Calculated properties

Formula & Symmetry & System & Theory & Remark & Result \\
\hline
YFeIrGe2 & I-4m2 & - & r²SCAN & - & mean Fe spin magnetic moment including the spin polarization it induces 2.32 Bohr magnetons \\
tetragonal Al₃PtPd₂ & P4/mmm & - & r²SCAN & - & imaginary part of the interband dielectric function at 3 eV 9.7; imaginary part of the interband dielectric function at 5 eV 5.5 \\
antimonene monolayer/Pd(100) & - & - & r²SCAN+rVV10 with HSE06 band edges & this method failed a lab check: a barrier's change between two contacts, against spectra & electron injection barrier 1.015 eV; hole injection barrier 0.454 eV \\
Ti6WIr5 & Cmmm & - & r²SCAN & - & NN Ti–Ir separation 2.65 Å; NN Ti–W separation 2.67 Å \\
tetragonal ordered GaSb₀.₅P₀.₅ & I4̄2d & - & r²SCAN + spin-orbit coupling & The undoped crystal's own electrons and holes change the coefficient by 10 μV/K or more up to 10¹⁸ per cm³ at 900 K, and the second set's often at heavier doping and lower temperature too. Those values hang on the gap, and on giving electrons and holes the same relaxation time. r2SCAN usually makes a gap too narrow. HSE06 gives these bands a gap of 1.53 eV & undoped thermopower at 600 K with ∇T along a -492 μV K⁻¹; undoped thermopower at 900 K with ∇T along a -354 μV K⁻¹; S_c (undoped, 600 K) -342 μV K⁻¹; S_c (undoped, 900 K) -239 μV K⁻¹ \\
tetragonal GaInCdGeN₄ & I4̄ & uniaxial strain ∥ [100]: -2% & MACE-MPA-0 (machine-learned potential) & - & elastic strain energy 1.767 meV atom⁻¹; uniaxial stress (+ tensile, − compressive) -2.006 GPa \\
orthorhombic BeSiN₂ & - & p-type conduction & r²SCAN + spin-orbit coupling & - & thermopower at 900 K for a doping level of 1e+18 cm⁻³ 806 μV K⁻¹; thermopower at 900 K for a doping level of 1e+19 cm⁻³ 608 μV K⁻¹; thermopower at 900 K for a doping level of 1e+20 cm⁻³ 410 μV K⁻¹; thermopower at 900 K for a doping level of 1e+21 cm⁻³ 219 μV K⁻¹ \\
tetragonal In₄ZnSr₅ & P4/mmm & - & r²SCAN & - & average volume per atom 32.6 Å3/atom \\